MnNaKO2 [Cccm] by DFT (r2SCAN) -> cell volume 609.2 Å³, number of atoms in the cell 40
Tl2H2IBr3 [Fmm2] by DFT-PBEsol -> cell volume (32 atoms) 899.9 Å³
tetragonal yttrium disilicide by r2SCAN+rVV10 -> cell volume 228.6 Å³, number of atoms in the cell 12
Zn2Mg3Ca3 [P-62m] by PET-OMAD-S (machine-learned potential) -> cell volume 208.2 Å³, number of atoms in the cell 8
Mo2W2NbC5 [P3m1] by MACE-MPA-0 (machine-learned potential) -> cell volume (Z = 1) 105.4 Å³, volume per atom 10.54 Å³
PdAu2 [I4/mmm] by DFT-PBE -> cell volume (Z = 2) 102.1 Å³
Tl2CuCl2Br2 [I4/mmm] by MACE-MPA-0 (machine-learned potential) -> cell volume (14 atoms) 410.6 Å³
CdLi2Se2 [P3m1] by r2SCAN+rVV10 -> cell volume (5 atoms) 104.8 Å³, volume per atom 20.97 Å³